## CN3SO2F3 [P2_1/c, no. 14]
r²SCAN+rVV10 results
C-site Vzz: -2.91 ×10²¹ V/m²
C-site field-gradient asymmetry parameter: 0.02
S-site Vzz: 5.46 ×10²¹ V/m²
S-site field-gradient asymmetry parameter: 0.59
S quadrupolar coupling magnitude: 9.15 MHz
highest pure quadrupole resonance frequency of sulfur: 4.83 MHz

## half-Heusler TiRhSb, T = 300 K
r2SCAN results
phonon thermal conductivity (κph): 22 W/mK
isotopically pure lattice thermal conductivity: 22 W/mK
phonon thermal conductivity for a grain size of 100 nm: 10 W/mK
phonon thermal diffusivity Dph: 11 mm²/s
constant-volume heat capacity: 2.03 MJ/(m³ K)
heat-capacity-weighted anharmonic linewidth-to-frequency ratio in percent: 0.35

## LaScPd2 [R-3m, no. 166]
r2SCAN results
n(Pd 4d) per atom summed over filled states: 9.3
palladium 4d band centre (filled states only, Fermi level at zero): -3.39 eV

## In0.1875Al0.0625Ga0.75N/AlGaN (37.5% Al) interface on GaN(0001)
HSE06 + SOC results
remark: this method failed a lab check: barrier for holes
valence band offset (In0.1875Al0.0625Ga0.75N relative to Al0.375Ga0.625N): 0.389 eV

## ZrSiTe4 [Cmc2_1, no. 36]
r²SCAN+rVV10 results
rms vibrational amplitude of Te in the a direction at 298 K: 0.101 Å
u_rms(Te) along b at 298 K: 0.109 Å
298 K rms displacement ⟨u_c²⟩^(1/2) of tellurium atoms: 0.101 Å

## LaZnSn2Si [I4mm, no. 107]
PBEsol results
lowest optical phonon frequency at Γ (imaginary shown as negative): 52.36 cm^-1

## Ag2BeSnSe4 [I-42m, no. 121], Sn-on-Ag antisite defect, growth conditions giving the lowest defect formation energy
r²SCAN+rVV10 with HSE06 band edges results
remark: further charges may be stable
E_form (EF at midgap): 1.52 eV

## Cu4(SO4)Te [P1, no. 1]
r²SCAN+rVV10 results
ρ_calc: 5.93 g cm⁻³
E_compound − E_competing phases: 117 meV per atom
E_coh: 4.01 eV per atom
density of states at the Fermi level: 0.12 per eV per atom

## LaMg11Ag [C2/m], (010) surface, ending in 2 Mg over 2 Mg and 2 Mg
r2SCAN results
electron work function: 3.9 eV

## Cs2K2HgSb2(11-20) [R-3m, no. 166], 6.1 Å slab
PBEsol results
specific surface energy: 0.2 J/m2

## strontium nitride bromide [R-3m, no. 166]
r2SCAN results
max. phonon frequency: 439 cm^-1
highest zone-centre LO frequency: 439 cm^-1
average phonon wavenumber: 166 cm^-1
Debye temperature from the first moment of the phonon density of states: 319 K
max. phononic bandgap width: 36 cm^-1
zero-point energy (ZPE): 30.9 meV per atom

## CuIrGa2 [Fm-3m, no. 225]
LDA results
lowest optical phonon frequency at Γ (imaginary shown as negative): 99.34 cm^-1